Calculated properties

Task: estimate the GGA-PBEsol result for Ti3Mo2 in R-3m (-1% (0001) biaxial strain).
Answer: lowest ω_opt(Γ) (< 0 if imaginary) 151.4 cm⁻¹

Task: estimate the HSE result for Rb2TcF7 in Pmmn.
Answer: theoretical band gap 3.9 eV

Q: What does r2SCAN+rVV10 give for C16H24N6O8 in P-1?
A: The electron effective mass is 9.40 m_e.

Task: estimate the r²SCAN result for PdZnIn in I4/mmm.
Answer: real part of the dielectric constant at a wavelength of 633 nm -11 and imaginary dielectric function ε2(633 nm) 8.0

Q: What does r²SCAN give for Heusler ErAu2In (remark: metallic, and in good metals electrons carry most of the heat)?
A: The bulk-to-shear modulus ratio is 4.38, the longitudinal sound velocity vL is 3.19 km/s, the transverse sound velocity is 1.34 km/s, the Debye sound velocity vD is 1.51 km/s, the Debye temp. is 164 K and the κ_min is 0.44 W/m·K.

Q: What does r2SCAN + spin-orbit coupling give for Tl5IBr4 in I4/mmm?
A: The SOC-induced valence-band spin splitting is 0.00 meV, the valence-band spin-splitting coefficient α is 0.00 eV Å, the conduction-electron spin splitting is 0.00 meV and the conduction-band spin-splitting constant α is 0.00 eV Å.

Q: What does r²SCAN give for Ca3AgGa2 in Cmmm?
A: The orbital-resolved DOS at EF for Ca 3d (eV⁻¹ per Ca atom) is 0.41, the orbital-resolved DOS at EF for Ag 4d (eV⁻¹ per Ag atom) is 0.029, the orbital-resolved DOS at EF for Ga 4s (eV⁻¹ per Ga atom) is 0.036 and the orbital-resolved DOS at EF for Ga 4p (eV⁻¹ per Ga atom) is 0.62.

Q: What does r2SCAN+U give for MnTaMoO6 in P42nm?
A: The average on-site force constant of Mn is 148 N/m, the average on-site force constant of Ta is 417 N/m, the average on-site force constant of Mo is 459 N/m and the average on-site force constant of O is 211 N/m.